Computed values

At the PET-OMat-S (machine-learned potential) level, trigonal Be1 Cd1 Pb2 S4 [P3m1] shows a unit-cell volume (Z = 1) of 214.1 Å³. At the DFT (r2SCAN) level, monoclinic ordered CdSb0.25P0.75 [Pc] shows a cell volume (16 atoms) of 374.9 Å³.